| crystal | theory | closest atomic contact across the interface [Å] | dipole potential step across the interface [eV] |
|---|---|---|---|
| silicon carbide (111)B [F-43m] covered by iridium monosilicide (010) [Pnma] | r2SCAN+rVV10 | 1.87 | -1.12 |
| aluminum phosphide (110) [F-43m] covered by LaGa2(0001) [P6/mmm] | r2SCAN+rVV10 | 2.73 | -1.92 |
| gallium nitride (110) [F-43m] covered by niobium(110) [Im-3m] | r2SCAN+rVV10 | 2.32 | 0.63 |
| zinc sulfide (0001)A [P63mc] [4H polytype] covered by zirconium monotelluride (11-20) [P-6m2] | r2SCAN+rVV10 | 2.44 | -1.31 |